DFT results

Task: estimate the DFT (r2SCAN) result for GaAl4P2As3 (I-4m2) (-1.5% uniaxial strain along [110]).
Answer: low-frequency dielectric constant 10

Task: estimate the hybrid DFT (HSE06) result for a (010)-oriented surface of germanium diselenide (Fdd2) (outermost layer Ge, subsurface Se, from the bulk band edges).
Answer: surface electron affinity 3.7 eV

Task: estimate the PBEsol+D3(BJ) result for ZnRbCsSe (F-43m).
Answer: lowest zone-center optical phonon frequency (negative if imaginary) 65.02 1/cm, ε∞ (isotropic average) 7.191, polarization-averaged long-wavelength refractive index 2.682 and birefringence Δn (ne − no) 0.000

Task: estimate the r2SCAN+rVV10 result for Si2Se (P21212) (temperature: 300).
Answer: vdW-corrected r2SCAN phonon thermal conductivity κph in the direction of best heat conduction at room temperature 21.8 W m-1 K-1, Tr(κL)/3 of the isotopically pure material at room temperature (BTE, r2SCAN functional) 12.80 W m-1 K-1, four-phonon scattering rate of heat-carrying phonons normalized to their total rate at room temperature (Boltzmann equation, r2SCAN functional) 9.5 %, phonon mean-free-path at a normalised accumulated thermal conductivity of 0.5 at room temperature (Peierls–Boltzmann equation, r²SCAN) 26.4 nm, κ_lat along the a axis at room temperature from the phonon Boltzmann equation in r2SCAN 12.30 W m-1 K-1 and lattice thermal cond. κ_latt ∥ b (T = 300 K, r2SCAN, Boltzmann eq.) 21.81 W m-1 K-1

Task: estimate the DFT (r2SCAN) result for Pt2CuIn (I4/mmm).
Answer: phonon contribution to the basal-plane electrical resistivity at room temperature 4.472 μΩ·cm, e-ph resistivity at room temperature (I ∥ c) 2.666 μΩ·cm, electron-phonon coupling constant λ 0.154 and 300 K electron mean free path 30.49 nm

Q: What does DFT (r2SCAN) give for ZnSc8 (I4/mmm)?
A: The shortest Sc–Sc distance is 3.11 Å and the Sc–Zn nearest-neighbor distance is 3.16 Å.

Q: What does DFT (r2SCAN) give for IrLaCa2Ba (P4/mmm)?
A: The Vzz(Ba) is 0.40 ×10²¹ V/m², the quadrupole asymmetry parameter for barium is 0.00, the magnitude of CQ(Ba) is 2.29 MHz, the highest zero-field quadrupole resonance frequency of the Ba nuclei is 1.15 MHz, the Vzz(Ca) is -5.78 ×10²¹ V/m² and the quadrupole asymmetry parameter for calcium is 0.03.

Task: estimate the DFT (r2SCAN) result for Zn2SiSe4 (I-42m) (at 300 K).
Answer: ω at 50% κph accumulation (100 nm grains) 50 1/cm and ω at 90% κph accumulation (100 nm grains) 91 1/cm

Q: What does r2SCAN+rVV10 give for amorphous Zr-Ti-O (cation ratio Zr:Ti = 56:44) (remark: a learned potential made the glass)?
A: The ρ is 4.84 g/cm3.

Task: estimate the r2SCAN shifted to the HSE06 gap result for ZrH2S (R3m).
Answer: refractive index in the long-wavelength limit 3.78, optical permittivity ε_opt 14.3, n(589 nm) 3.01, long-wavelength birefringence 1.006, birefringence (λ = 589 nm) 0.668 and E_onset (direct absorption, α = 1/μm) 0.96 eV

Q: What does PET-OMat-S (machine-learned potential) give for Co3FeY2 (R-3m)?
A: The V/N is 15 Å^3/atom.

Q: What does r2SCAN+rVV10 with dielectric-dependent hybrid r2SCAN band edges give for I-42d CuInS2(103) on I-42d CuGaSe2(103), fit 3 (remark: not checked against measurements)?
A: The valence band step from the substrate to the film is -0.18 eV and the conduction band step from the substrate to the film is -0.34 eV.

Q: What does DFT (r2SCAN) give for Ni6CaP4 (P-6m2)?
A: The hyperbolic window width is 0.00 eV and the average interband contribution to Im(ε) in the 800–2500 nm range is 38.

Task: estimate the r2SCAN+U+rVV10 result for MoCs2SCl5 (I4mm).
Answer: valence-band hole effective mass within the ab plane 11 m₀ and hole eff. mass (c direction) 7.5 m₀

Task: estimate the r2SCAN+rVV10 result for a film of ThNiSn (110) (F-43m) on Sb2S3 (100) (Pnma).
Answer: work of separation (WoS) 1.81 J/m2, smallest cross-interface atomic separation 2.26 Å and interfacial dipole -0.919 eV

Q: What does DFT (r2SCAN) give for ordered Cd0.75Zn0.25Te (I-42m)?
A: The ordinary refractive index is 2.760 and the nc is 2.750.

Task: estimate the r2SCAN+rVV10 result for a film of Sb (0001) (R-3m) on GaP (110) (F-43m) (remark: this method failed a lab check: work of separation).
Answer: work of separation (WoS) 0.418 J/m2

Task: estimate the DFT (r2SCAN) result for MgRuSn (P4/nmm).
Answer: Ru-4d N(EF) per eV per Ru atom 0.85, Sn-5s N(EF) per eV per Sn atom 0.047 and Sn-5p N(EF) per eV per Sn atom 0.26

Task: estimate the DFT (r2SCAN) result for KBC (P-6m2).
Answer: lowest zone-center optical phonon frequency (negative if imaginary) 169.7 1/cm

Task: estimate the DD-RSH-CAM result for the V_O defect in lutetium orthosilicate (P21/c) (4e site (0.4, 0.7, 0.5)) (remark: further charges may be stable).
Answer: (0/+2) level relative to the valence band maximum 4.67 eV and (0/+2) level's depth below the conduction band minimum 3.33 eV

Task: estimate the r2SCAN+rVV10 result for C26H22Cl2IrN6 (P-1).
Answer: mean Bader basin volume V_Bader of Ir 13.6 Å3, mean Bader basin volume V_Bader of C 11.0 Å3, mean Bader basin volume V_Bader of N 12.8 Å3, mean Bader basin volume V_Bader of H 6.4 Å3 and mean Bader basin volume V_Bader of Cl 30.6 Å3

Q: What does DFT (r2SCAN) give for AlCuTeSe (I212121)?
A: The αe is 0.201, the electron-polaron binding energy Eb is 7.4 meV, the polaron-renormalized electron effective mass is 0.18 m₀, the hole–LO-phonon Fröhlich coupling αh is 0.397, the polaronic binding energy of a hole is 15 meV and the mean longitudinal optical phonon energy is 37 meV.

Q: What does DFT (r2SCAN) give for AlCuNb4 (I422)?
A: The lowest zone-center optical phonon frequency (negative if imaginary) is 98.26 1/cm.

Task: estimate the DFT (r2SCAN) result for aluminium niobate (Pbcn).
Answer: bulk modulus B 249 GPa

Task: estimate the SCAN result for La3RuPb (Pm-3m).
Answer: calculated energy gap 0.0 eV

Q: What does r2SCAN+rVV10 give for UPb3Na2S6 (C2/m)?
A: The hole eff. mass (5° from a) is 8.6 m₀, the hole effective mass at 5° from the normal to the ab plane is 12 m₀ and the effective mass of holes in the b direction is 18 m₀.

Task: estimate the DFT (r2SCAN) result for ordered Ba1.5Sr0.5CaMoO6 (P-4m2).
Answer: hydrostatic pressure coefficient of the energy gap 12.7 meV/GPa, calculated change in band gap per unit volumetric strain -1.57 eV and bulk modulus 124 GPa

Task: estimate the r2SCAN+rVV10 result for a film of Ag (110) (Fm-3m) on HfZrO4 (101) (P-1) [baddeleyite (-101)] (remark: this method failed a lab check: work of separation).
Answer: work of separation (WoS) 0.83 J/m2

Q: What does DFT (r2SCAN) give for RbPbI3 (I4/mcm)?
A: The average electron effective mass is 0.20 m₀.

Q: What does DFT (r2SCAN) give for NbRu5Si4 (P4/mmm)?
A: The Vzz(Nb) is 3.19 ×10²¹ V/m², the quadrupole asymmetry parameter for niobium is 0.00, the magnitude of CQ(Nb) is 24.6 MHz and the highest zero-field quadrupole resonance frequency of the Nb nuclei is 4.11 MHz.

Task: estimate the DFT (PBEsol) result for RbLiBr2 (Immm) (at 6 GPa).
Answer: lowest zone-center optical phonon frequency (negative if imaginary) 51.00 1/cm, ε∞ (isotropic average) 3.185 and polarization-averaged long-wavelength refractive index 1.785

Q: What does DFT (PBE) give for Nb2K3AsSe11 (Cc)?
A: The formation enthalpy is -0.7 eV atom⁻¹.